Simulation summary

Compound, Space group, Functional, Electronic mean free path ℓ at T = 300 K calculated with r²SCAN [nm]
TcSi, P213, "phonons alone in r2SCAN, at 300 K", 2.4
Ca2N (calcium subnitride), P-3m1, "phonons alone in r2SCAN, at 300 K", 38.7
Al5Li, Cmmm, "phonons alone in r2SCAN, at 300 K", 13.7
LiLaBi2, P4/nmm, "phonons alone in r2SCAN, at 300 K", 8.6
MgRh4ScTl2, P4/mmm, "phonons alone in r2SCAN, at 300 K", 30.4
LaPt2Sb2Sr, P63/mmc, "phonons alone in r2SCAN, at 300 K", 6.7
Zr6TcAs2, P-62m, "phonons alone in r2SCAN, at 300 K", 1.7
PtRhScZn, F-43m, "phonons alone in r2SCAN, at 300 K", 18.2